Computed values

With r²SCAN + spin-orbit coupling, we obtain for free carriers (electrons) in Tl₂BeF₄ (thallium tetrafluoroberyllate) (Pnma, #62) a maximum PF/τ at 300 K of 7.8 ×10¹⁰ W/(m K² s), a maximum PF/τ at 600 K of 22 ×10¹⁰ W/(m K² s) and a maximum PF/τ at 900 K of 33 ×10¹⁰ W/(m K² s). Calculations on free carriers (electrons) in orthorhombic BaZn₂As₂ with HSE06 + spin-orbit coupling yield a maximum PF/τ at 600 K with a Seebeck coefficient of at least 100 μV/K in magnitude of 11 ×10¹⁰ W/(m K² s) and a maximum PF/τ at 900 K with a Seebeck coefficient of at least 100 μV/K in magnitude of 23 ×10¹⁰ W/(m K² s). Calculations on electrons in LaAlH6 (R-3m) with r²SCAN + spin-orbit coupling yield a maximum PF/τ at 300 K with a Seebeck coefficient of at least 100 μV/K in magnitude of 19 ×10¹⁰ W/(m K² s). With HSE06 + spin-orbit coupling, we obtain for holes in SrTiO3 (R-3c) a maximum PF/τ at 300 K of 38 ×10¹⁰ W/(m K² s), a maximum PF/τ at 600 K of 72 ×10¹⁰ W/(m K² s) and a maximum PF/τ at 900 K of 94 ×10¹⁰ W/(m K² s). With r²SCAN + spin-orbit coupling, we obtain for free carriers (electrons) in LiYbBi (Pnma, #62) (remark: The undoped crystal's own electrons and holes change the coefficient by 10 μV/K or more up to 10²⁰ per cm³ at 300 K, up to 10²¹ at 600 K and up to 10²¹ at 900 K, and the second set's often at heavier doping and lower temperature too. Those values hang on the overlap, and on giving electrons and holes the same relaxation time. r2SCAN can close a real gap) a maximum PF/τ at 300 K of 17 ×10¹⁰ W/(m K² s), a maximum PF/τ at 600 K of 35 ×10¹⁰ W/(m K² s) and a maximum PF/τ at 900 K of 45 ×10¹⁰ W/(m K² s). With HSE06 + spin-orbit coupling, we obtain for free carriers (electrons) in Ba₃SrSi₈O₈N₈ (P1, #1) a maximum PF/τ at 300 K of 4.3 ×10¹⁰ W/(m K² s), a maximum PF/τ at 600 K of 7.9 ×10¹⁰ W/(m K² s) and a maximum PF/τ at 900 K of 11 ×10¹⁰ W/(m K² s). Calculations on p-type transport in AgIn₂AsTe₂ (I4̄m2, #119) with r²SCAN + spin-orbit coupling (remark: The undoped crystal's own electrons and holes change the coefficient by 10 μV/K or more up to 10¹⁹ per cm³ at 300 K, up to 10¹⁹ at 600 K and up to 10²⁰ at 900 K, and the second set's often at heavier doping and lower temperature too. Those values, of which some even have their sign reversed, hang on the gap, and on giving electrons and holes the same relaxation time. r2SCAN usually makes a gap too narrow. HSE06 gives these bands a gap of 0.34 eV) yield a maximum PF/τ at 300 K of 10 ×10¹⁰ W/(m K² s), a maximum PF/τ at 600 K of 30 ×10¹⁰ W/(m K² s) and a maximum PF/τ at 900 K of 49 ×10¹⁰ W/(m K² s). Calculations on p-type transport in LiSr₂NH₂ (Pnma, #62) with r²SCAN + spin-orbit coupling (remark: The holes are so heavy that they may hop rather than move in bands, which the calculation assumes) yield a maximum PF/τ at 300 K of 24 ×10¹⁰ W/(m K² s), a maximum PF/τ at 600 K of 20 ×10¹⁰ W/(m K² s) and a maximum PF/τ at 900 K of 16 ×10¹⁰ W/(m K² s). Calculations on p-type transport in Mg₂HgCdS₄ (I4̄2m, #121) with HSE06 + spin-orbit coupling yield a maximum PF/τ at 300 K with a Seebeck coefficient of at least 100 μV/K in magnitude of 14 ×10¹⁰ W/(m K² s). With HSE06 + spin-orbit coupling, we obtain for free carriers (electrons) in stillwellite-type lead borophosphate a maximum PF/τ at 300 K of 8.5 ×10¹⁰ W/(m K² s), a maximum PF/τ at 600 K of 13 ×10¹⁰ W/(m K² s) and a maximum PF/τ at 900 K of 14 ×10¹⁰ W/(m K² s). Calculations on free carriers (electrons) in ordered GeSe₀.₅S₀.₅ (P2₁/m, #11) with r²SCAN + spin-orbit coupling (remark: The undoped crystal's own electrons and holes change the coefficient by 10 μV/K or more up to 10¹⁸ per cm³ at 900 K, and the second set's often at heavier doping and lower temperature too. Those values hang on the gap, and on giving electrons and holes the same relaxation time. r2SCAN usually makes a gap too narrow. HSE06 gives these bands a gap of 1.52 eV) yield a maximum PF/τ at 300 K of 30 ×10¹⁰ W/(m K² s), a maximum PF/τ at 600 K of 65 ×10¹⁰ W/(m K² s) and a maximum PF/τ at 900 K of 100 ×10¹⁰ W/(m K² s). Calculations on holes in In5As3Se3 (Pmm2) with HSE06 + spin-orbit coupling yield a maximum PF/τ at 300 K of 5.9 ×10¹⁰ W/(m K² s), a maximum PF/τ at 600 K of 15 ×10¹⁰ W/(m K² s) and a maximum PF/τ at 900 K of 23 ×10¹⁰ W/(m K² s). Calculations on free carriers (electrons) in ZnGaAlTeSe₃ (P1, #1) with HSE06 + spin-orbit coupling yield a maximum PF/τ at 300 K with a Seebeck coefficient of at least 100 μV/K in magnitude of 4.7 ×10¹⁰ W/(m K² s) and a maximum PF/τ at 600 K with a Seebeck coefficient of at least 100 μV/K in magnitude of 23 ×10¹⁰ W/(m K² s). Calculations on holes in Cu2MgSe2 (R-3m) with HSE06 + spin-orbit coupling yield a maximum PF/τ at 300 K of 18 ×10¹⁰ W/(m K² s), a maximum PF/τ at 600 K of 50 ×10¹⁰ W/(m K² s) and a maximum PF/τ at 900 K of 83 ×10¹⁰ W/(m K² s). With HSE06 + spin-orbit coupling, we obtain for p-type transport in Ba₈SrB₆N₁₂ (Pm3̄m, #221) a maximum PF/τ at 300 K of 21 ×10¹⁰ W/(m K² s), a maximum PF/τ at 600 K of 47 ×10¹⁰ W/(m K² s) and a maximum PF/τ at 900 K of 58 ×10¹⁰ W/(m K² s). With HSE06 + spin-orbit coupling, we obtain for p-type transport in Al₂BiAs (I4̄2d, #122) a maximum PF/τ at 300 K with a Seebeck coefficient of at least 100 μV/K in magnitude of 5.5 ×10¹⁰ W/(m K² s). With r²SCAN + spin-orbit coupling, we obtain for free carriers (electrons) in ZnAlAsS (R3m, #160) a maximum PF/τ at 300 K with a Seebeck coefficient of at least 100 μV/K in magnitude of 1.8 ×10¹⁰ W/(m K² s) and a maximum PF/τ at 600 K with a Seebeck coefficient of at least 100 μV/K in magnitude of 5.0 ×10¹⁰ W/(m K² s). Calculations on electrons in Bi3InO7 (C2221) with HSE06 + spin-orbit coupling yield a maximum PF/τ at 300 K of 25 ×10¹⁰ W/(m K² s), a maximum PF/τ at 600 K of 35 ×10¹⁰ W/(m K² s) and a maximum PF/τ at 900 K of 34 ×10¹⁰ W/(m K² s). With r²SCAN + spin-orbit coupling, we obtain for free carriers (electrons) in Tl₂Au₂P₂Se₆ (C2/m, #12) (remark: The undoped crystal's own electrons and holes change the coefficient by 10 μV/K or more up to 10¹⁸ per cm³ at 900 K, and the second set's often at heavier doping and lower temperature too. Those values hang on the gap, and on giving electrons and holes the same relaxation time. r2SCAN usually makes a gap too narrow. HSE06 gives these bands a gap of 1.55 eV) a maximum PF/τ at 300 K with a Seebeck coefficient of at least 100 μV/K in magnitude of 7.9 ×10¹⁰ W/(m K² s). Calculations on free carriers (electrons) in half-Heusler TaRuSb with r²SCAN + spin-orbit coupling (remark: The undoped crystal's own electrons and holes change the coefficient by 10 μV/K or more up to 10¹⁸ per cm³ at 900 K, and the second set's often at heavier doping and lower temperature too. Those values hang on the gap, and on giving electrons and holes the same relaxation time. HSE06 gives these bands a gap of 1.27 eV) yield a maximum PF/τ at 300 K of 8.2 ×10¹⁰ W/(m K² s), a maximum PF/τ at 600 K of 31 ×10¹⁰ W/(m K² s) and a maximum PF/τ at 900 K of 60 ×10¹⁰ W/(m K² s). With r²SCAN + spin-orbit coupling, we obtain for holes in Hg2Ge2AsP3 (C2) (remark: The undoped crystal's own electrons and holes change the coefficient by 10 μV/K or more up to 10¹⁸ per cm³ at 300 K, up to 10¹⁹ at 600 K and up to 10¹⁹ at 900 K, and the second set's often at heavier doping and lower temperature too. Those values, of which some even have their sign reversed, hang on the gap, and on giving electrons and holes the same relaxation time. r2SCAN usually makes a gap too narrow. HSE06 gives these bands a gap of 0.49 eV) a maximum PF/τ at 300 K with a Seebeck coefficient of at least 100 μV/K in magnitude of 5.5 ×10¹⁰ W/(m K² s) and a maximum PF/τ at 600 K with a Seebeck coefficient of at least 100 μV/K in magnitude of 28 ×10¹⁰ W/(m K² s). Calculations on p-type transport in Cu₄SiP₈ (I4₁/a, #88) with r²SCAN + spin-orbit coupling (remark: The undoped crystal's own electrons and holes change the coefficient by 10 μV/K or more up to 10¹⁸ per cm³ at 900 K, and the second set's often at heavier doping and lower temperature too. Those values hang on the gap, and on giving electrons and holes the same relaxation time. r2SCAN usually makes a gap too narrow. HSE06 gives these bands a gap of 1.91 eV) yield a maximum PF/τ at 300 K of 22 ×10¹⁰ W/(m K² s), a maximum PF/τ at 600 K of 44 ×10¹⁰ W/(m K² s) and a maximum PF/τ at 900 K of 58 ×10¹⁰ W/(m K² s). Calculations on free carriers (electrons) in Y₂CF₂ (P3̄m1, #164) with r²SCAN + spin-orbit coupling yield a maximum PF/τ at 300 K of 12 ×10¹⁰ W/(m K² s), a maximum PF/τ at 600 K of 34 ×10¹⁰ W/(m K² s) and a maximum PF/τ at 900 K of 61 ×10¹⁰ W/(m K² s). Calculations on free carriers (electrons) in CsClO₃ (caesium chlorate) (R3m, #160) with HSE06 + spin-orbit coupling yield a maximum PF/τ at 300 K of 9.6 ×10¹⁰ W/(m K² s), a maximum PF/τ at 600 K of 28 ×10¹⁰ W/(m K² s) and a maximum PF/τ at 900 K of 51 ×10¹⁰ W/(m K² s). Calculations on free carriers (electrons) in beta-lead monoxide with r²SCAN + spin-orbit coupling yield a maximum PF/τ at 300 K of 10 ×10¹⁰ W/(m K² s), a maximum PF/τ at 600 K of 28 ×10¹⁰ W/(m K² s) and a maximum PF/τ at 900 K of 46 ×10¹⁰ W/(m K² s). Calculations on p-type transport in NaYTiO₄ (Pbcm, #57) with r²SCAN + spin-orbit coupling yield a maximum PF/τ at 300 K of 4.7 ×10¹⁰ W/(m K² s), a maximum PF/τ at 600 K of 18 ×10¹⁰ W/(m K² s) and a maximum PF/τ at 900 K of 25 ×10¹⁰ W/(m K² s). Calculations on p-type transport in InSbS (C2/m, #12) with HSE06 + spin-orbit coupling yield a maximum PF/τ at 300 K of 5.4 ×10¹⁰ W/(m K² s), a maximum PF/τ at 600 K of 14 ×10¹⁰ W/(m K² s) and a maximum PF/τ at 900 K of 24 ×10¹⁰ W/(m K² s). With HSE06 + spin-orbit coupling, we obtain for p-type transport in YBi₂O₄Br (P4/mmm, #123) a maximum PF/τ at 300 K of 12 ×10¹⁰ W/(m K² s), a maximum PF/τ at 600 K of 37 ×10¹⁰ W/(m K² s) and a maximum PF/τ at 900 K of 58 ×10¹⁰ W/(m K² s). Calculations on p-type transport in V₂MoO₈ (Cmm2, #35) with r²SCAN + spin-orbit coupling (remark: The undoped crystal's own electrons and holes change the coefficient by 10 μV/K or more up to 10¹⁸ per cm³ at 900 K, and the second set's often at heavier doping and lower temperature too. Those values hang on the gap, and on giving electrons and holes the same relaxation time. r2SCAN usually makes a gap too narrow. HSE06 gives these bands a gap of 2.12 eV) yield a maximum PF/τ at 300 K of 13 ×10¹⁰ W/(m K² s), a maximum PF/τ at 600 K of 26 ×10¹⁰ W/(m K² s) and a maximum PF/τ at 900 K of 38 ×10¹⁰ W/(m K² s). Calculations on holes in Ag2CuAsS4 (I-4) with HSE06 + spin-orbit coupling yield a maximum PF/τ at 300 K of 21 ×10¹⁰ W/(m K² s), a maximum PF/τ at 600 K of 52 ×10¹⁰ W/(m K² s) and a maximum PF/τ at 900 K of 70 ×10¹⁰ W/(m K² s). Calculations on p-type transport in MgZr₂O₅ (Cmcm, #63) with HSE06 + spin-orbit coupling yield a maximum PF/τ at 300 K of 18 ×10¹⁰ W/(m K² s), a maximum PF/τ at 600 K of 38 ×10¹⁰ W/(m K² s) and a maximum PF/τ at 900 K of 45 ×10¹⁰ W/(m K² s). With r²SCAN + spin-orbit coupling, we obtain for free carriers (electrons) in Zr₂Ni₂InSb (I4̄2d, #122) (remark: The undoped crystal's own electrons and holes change the coefficient by 10 μV/K or more up to 10¹⁸ per cm³ at 600 K and up to 10¹⁹ at 900 K, and the second set's often at heavier doping and lower temperature too. Those values hang on the gap, and on giving electrons and holes the same relaxation time. HSE06 gives these bands a gap of 0.58 eV) a maximum PF/τ at 300 K of 16 ×10¹⁰ W/(m K² s), a maximum PF/τ at 600 K of 37 ×10¹⁰ W/(m K² s) and a maximum PF/τ at 900 K of 61 ×10¹⁰ W/(m K² s).